* Hg2SiSe4 in I-4: r2SCAN+rVV10 ρ 6.85 g/cm³, energy above the convex hull of competing phases -9 meV atom⁻¹, cohesive energy E_c 2.81 eV atom⁻¹
* Fe2RbP2 in I4/mmm: r2SCAN+rVV10 ρ 4.26 g/cm³, energy above the convex hull of competing phases -35 meV atom⁻¹, cohesive energy E_c 4.03 eV atom⁻¹, electronic density of states at the Fermi level N(E_F) 0.41 per eV per atom
* AgTiVS4 in Imma: DFT (r2SCAN) ρ 4.10 g/cm³, energy above the convex hull of competing phases 10 meV atom⁻¹, cohesive energy E_c 4.54 eV atom⁻¹
* Fe2NiBa3O9 in P6_3/mmc: DFT (r2SCAN) ρ 6.42 g/cm³, energy above the convex hull of competing phases 14 meV atom⁻¹, cohesive energy E_c 5.19 eV atom⁻¹
* Bi2HgSe4 in Cmc21: r2SCAN+rVV10 ρ 7.78 g/cm³, energy above the convex hull of competing phases -4 meV atom⁻¹, cohesive energy E_c 2.77 eV atom⁻¹
* In4Au2AgLa in P4/mmm: DFT (r2SCAN) ρ 9.55 g/cm³, cohesive energy E_c 3.36 eV atom⁻¹, electronic density of states at the Fermi level N(E_F) 0.436 per eV per atom
* Sn2In2La in P4/m: DFT-PBE ρ 7.20 g/cm³, energy above the convex hull of competing phases 110 meV atom⁻¹, cohesive energy E_c 3.38 eV atom⁻¹, electronic density of states at the Fermi level N(E_F) 0.58 per eV per atom
* dipotassium tetrabromozincate in P2_1: r2SCAN+rVV10 ρ 3.43 g/cm³, energy above the convex hull of competing phases -18 meV atom⁻¹, cohesive energy E_c 2.95 eV atom⁻¹
* MoN2H in P3m1: DFT (r2SCAN) ρ 5.26 g/cm³, cohesive energy E_c 4.68 eV atom⁻¹, electronic density of states at the Fermi level N(E_F) 0.39 per eV per atom
* Ag3TlSe2 in C2/m: DFT-PBE ρ 7.71 g/cm³, energy above the convex hull of competing phases -6 meV atom⁻¹, cohesive energy E_c 2.64 eV atom⁻¹
* tellurium disulfide in Pbca: r2SCAN+D4 ρ 3.66 g/cm³
* Na2HfCl6 in P21/c: r2SCAN+rVV10 ρ 3.34 g/cm³, energy above the convex hull of competing phases -38 meV atom⁻¹, cohesive energy E_c 4.07 eV atom⁻¹
* TiZrBa2O6 in Fm-3m: r2SCAN+rVV10 ρ 6.21 g/cm³, energy above the convex hull of competing phases -2 meV atom⁻¹, cohesive energy E_c 6.82 eV atom⁻¹
* Ta2Ca4O9 in P-3c1: DFT (r2SCAN) ρ 5.48 g/cm³, energy above the convex hull of competing phases 16 meV atom⁻¹, cohesive energy E_c 6.65 eV atom⁻¹
* BiEu2As in P6_3/mmc: DFT (r2SCAN) ρ 7.63 g/cm³, energy above the convex hull of competing phases 77 meV atom⁻¹, cohesive energy E_c 3.51 eV atom⁻¹, electronic density of states at the Fermi level N(E_F) 1.61 per eV per atom
* VMo10Rh in Immm, no spin: DFT (r2SCAN) ρ 10.07 g/cm³, cohesive energy E_c 5.53 eV atom⁻¹, electronic density of states at the Fermi level N(E_F) 0.727 per eV per atom
* PdSeS in P2_12_12_1: r2SCAN+rVV10 ρ 5.86 g/cm³, energy above the convex hull of competing phases 14 meV atom⁻¹, cohesive energy E_c 3.73 eV atom⁻¹
* CeNd2TiO7 in Cmc21: DFT (r2SCAN) ρ 6.50 g/cm³, energy above the convex hull of competing phases 51 meV atom⁻¹
* Y2NCl3 in C2/c: DFT (r2SCAN) ρ 3.76 g/cm³, energy above the convex hull of competing phases -27 meV atom⁻¹, cohesive energy E_c 5.28 eV atom⁻¹
* sodium aluminum bromide in I-42m: r2SCAN+rVV10 ρ 3.20 g/cm³, energy above the convex hull of competing phases 25 meV atom⁻¹, cohesive energy E_c 3.24 eV atom⁻¹
* Co2KSe2 in Pnma: r2SCAN+rVV10 ρ 5.17 g/cm³, energy above the convex hull of competing phases 122 meV atom⁻¹, cohesive energy E_c 3.76 eV atom⁻¹, electronic density of states at the Fermi level N(E_F) 0.23 per eV per atom
* BiCa2H in R-3m: DFT (r2SCAN) ρ 4.70 g/cm³, cohesive energy E_c 2.83 eV atom⁻¹
* Ba3W2O9 in R-3c: DFT (r2SCAN) ρ 7.36 g/cm³, energy above the convex hull of competing phases 0 meV atom⁻¹, cohesive energy E_c 6.32 eV atom⁻¹
* Al3O4Cl in R-3: r2SCAN+rVV10 ρ 2.20 g/cm³, energy above the convex hull of competing phases 162 meV atom⁻¹, cohesive energy E_c 5.95 eV atom⁻¹
* LuLa2Ge2 in P4/mbm: DFT (r2SCAN) ρ 7.35 g/cm³, energy above the convex hull of competing phases 40 meV atom⁻¹, cohesive energy E_c 4.86 eV atom⁻¹, electronic density of states at the Fermi level N(E_F) 0.72 per eV per atom
* PbLuO2F in Pnma: r2SCAN+rVV10 ρ 9.06 g/cm³, cohesive energy E_c 5.84 eV atom⁻¹
* PtYP in P-6m2: DFT (r2SCAN) ρ 9.16 g/cm³, energy above the convex hull of competing phases -70 meV atom⁻¹, cohesive energy E_c 5.91 eV atom⁻¹, electronic density of states at the Fermi level N(E_F) 0.36 per eV per atom
* Li2B2S5 in Cmcm: DFT-PBE ρ 1.76 g/cm³, energy above the convex hull of competing phases 0 meV atom⁻¹, cohesive energy E_c 4.17 eV atom⁻¹
* Sn2MgCl6 in R3: r2SCAN+rVV10 ρ 3.25 g/cm³, energy above the convex hull of competing phases 29 meV atom⁻¹, cohesive energy E_c 3.37 eV atom⁻¹
* GaPdLu in P-62m: DFT (r2SCAN) ρ 10.44 g/cm³, energy above the convex hull of competing phases 15 meV atom⁻¹, cohesive energy E_c 4.66 eV atom⁻¹, electronic density of states at the Fermi level N(E_F) 0.68 per eV per atom
* Y2LaC in R-3m: DFT-PBE ρ 5.11 g/cm³, energy above the convex hull of competing phases 55 meV atom⁻¹, cohesive energy E_c 5.30 eV atom⁻¹, electronic density of states at the Fermi level N(E_F) 1.03 per eV per atom
* C15 Ru2La in Fd-3m: DFT-PBE ρ 9.88 g/cm³, cohesive energy E_c 6.00 eV atom⁻¹, electronic density of states at the Fermi level N(E_F) 1.30 per eV per atom